{"formula": "Sn3Si8Ge", "sg": "P31m", "xc": "DFT-PBEsol", "cell volume (12 atoms) [Å³]": 282.2}
{"formula": "RbAuSe", "sg": "Cmcm", "xc": "r2SCAN+rVV10", "unit cell volume [Å³]": 375.1, "number of formula units Z": 4}
{"formula": "RhSrSi", "sg": "P4/nmm", "xc": "DFT-r2SCAN", "unit-cell volume [Å³]": 148.6, "number of atoms in the cell": 6}
{"formula": "CdMgSTe", "sg": "R3m", "xc": "DFT-PBEsol", "conventional cell volume (hexagonal axes, 12 atoms) [Å³]": 339.0}
{"formula": "Ni3Zr2Hf", "sg": "Amm2", "xc": "DFT-PBE", "cell volume V (24 atoms) [Å³]": 398.5}
{"formula": "cobaltite (cobalt arsenide sulfide)", "xc": "DFT-r2SCAN", "volume of the conventional unit cell (12 atoms) [Å³]": 172.4}
{"formula": "Fe4LaSrO7", "sg": "C2", "xc": "PBE+U", "unit cell volume (Z = 2) [Å³]": 381.7}
{"formula": "Fe3LaBaO7", "sg": "Cmm2", "xc": "r2SCAN+U", "unit cell volume [Å³]": 740.2, "number of atoms in the cell": 48}
{"formula": "V2W3O12", "sg": "Pbcn", "xc": "r2SCAN+U", "unit cell volume [Å³]": 1145, "number of atoms in the cell": 68, "volume per atom [Å³]": 16.84}
{"formula": "Sr2SbVO6", "sg": "Pm", "xc": "DFT-PBE", "conventional cell volume [Å³]": 161.2, "number of atoms in the cell": 10}
{"formula": "Pt2Bi3Te", "sg": "P-3m1", "xc": "r2SCAN+rVV10", "conventional cell volume (12 atoms) [Å³]": 316.8, "volume per atom [Å³]": 26.40}
{"formula": "AlB2-type hafnium diboride", "sg": "P6/mmm", "xc": "PET-MAD-S 1.6 (machine-learned potential)", "conventional cell volume (3 atoms) [Å³]": 29.32}
{"formula": "GaIn5Mg4", "sg": "P4/mmm", "xc": "DFT-r2SCAN", "volume of the unit cell [Å³]": 225.5, "number of formula units Z": 1, "volume per atom [Å³]": 22.55}
{"formula": "Co3Fe", "sg": "Pm-3m", "xc": "DFT-r2SCAN", "unit-cell volume (4 atoms) [Å³]": 44.24, "volume per atom [Å³]": 11.06}
{"formula": "GaCuP", "sg": "P-3m1", "xc": "r2SCAN+rVV10", "cell volume V [Å³]": 100.2, "number of formula units Z": 2}
{"formula": "MgPd2Pt2", "sg": "Immm", "xc": "PET-OMat-S (machine-learned potential)", "unit cell volume (Z = 2) [Å³]": 155.9}
{"formula": "GdNbO4", "sg": "I41/a", "xc": "DFT-r2SCAN", "unit cell volume (Z = 4) [Å³]": 306.9}
{"formula": "PuCs2I4Cl2", "sg": "C2/m", "xc": "r2SCAN+U", "unit cell volume [Å³]": 778.3, "number of atoms in the cell": 18, "volume per atom [Å³]": 43.24}
{"formula": "CdTlAsBr6", "sg": "P312", "xc": "DFT-PBEsol", "conventional cell volume [Å³]": 298.2, "number of formula units Z": 1}
{"formula": "Ag2Mg4CaSr", "sg": "Pmm2", "xc": "DFT-r2SCAN", "unit cell volume (8 atoms) [Å³]": 208.5}
{"formula": "YRhAuCd", "sg": "Pmmm", "xc": "MACE-MPA-0 (machine-learned potential)", "unit cell volume (Z = 1) [Å³]": 78.28, "volume per atom [Å³]": 19.57}
{"formula": "Cu2Ag2Pt3", "sg": "C2/m", "xc": "DFT-HSE06", "unit cell volume (Z = 2) [Å³]": 209.5, "volume per atom [Å³]": 14.97}
{"formula": "SiCH2", "sg": "P3m1", "xc": "DFT-r2SCAN", "cell volume (Z = 1) [Å³]": 42.04, "volume per atom [Å³]": 10.51}
{"formula": "Zn4Li4AsP3", "sg": "Cm", "xc": "DFT-HSE06", "volume of the conventional unit cell (24 atoms) [Å³]": 374.5}
{"formula": "Mg3MnH7", "sg": "P63/mmc", "xc": "DFT-r2SCAN", "conventional cell volume (22 atoms) [Å³]": 190.5, "volume per atom [Å³]": 8.660}
{"formula": "Mg2Cd4SSe5", "sg": "P1", "xc": "DFT-r2SCAN", "unit cell volume [Å³]": 328.2, "number of formula units Z": 1, "volume per atom [Å³]": 27.35}
{"formula": "Cd3K2Te4", "sg": "Pm", "xc": "r2SCAN+rVV10", "cell volume (18 atoms) [Å³]": 624.8}
{"formula": "cubic cadmium(II) sulfide", "sg": "F-43m", "xc": "WC", "conventional cell volume (8 atoms) [Å³]": 197.1}
{"formula": "MgOCl", "sg": "C2/m", "xc": "HSE06+D3", "unit cell volume (Z = 4) [Å³]": 187.6}
{"formula": "manganese(II) metasilicate", "sg": "C2/c", "xc": "r2SCAN+U+rVV10", "volume of the unit cell (Z = 8) [Å³]": 455.6}
{"formula": "IrTe2", "sg": "P-3m1", "xc": "rev-vdW-DF2", "unit-cell volume [Å³]": 73.85, "number of atoms in the cell": 3}
{"formula": "ZnNi13Ge8", "sg": "P3121", "xc": "DFT-r2SCAN", "unit cell volume [Å³]": 794.0, "number of formula units Z": 3}